Pd3CuGa4 (R3) / r2SCAN meta-GGA / average QTAIM atomic volume of Pd 17.1 Å3 / average QTAIM atomic volume of Cu 13.0 Å3 / average QTAIM atomic volume of Ga 12.9 Å3
Mg₅Pt₂AgIn₂ (P4/mbm) / r2SCAN meta-GGA / In 5p orbital occupancy per atom 2.9 / occupied In 5p band center relative to the Fermi level -3.02 eV
PdGeF₆ (P-31c), at 600 kelvin / r2SCAN meta-GGA / lattice thermal conductivity along the a axis within a single 100 nm grain 2.2 W m⁻¹ K⁻¹ / κ_L ∥ b (within one 100 nm grain) 2.2 W m⁻¹ K⁻¹ / intragranular κ_lat along the c axis (grain size 100 nm) 2.8 W m⁻¹ K⁻¹
Rb₅CmO₄ (Pmmn) / r2SCAN+rVV10 / ⟨q_Bader⟩(Rb) 0.79 e / average Bader charge of Cm 1.82 e / ⟨q_Bader⟩(O) -1.44 e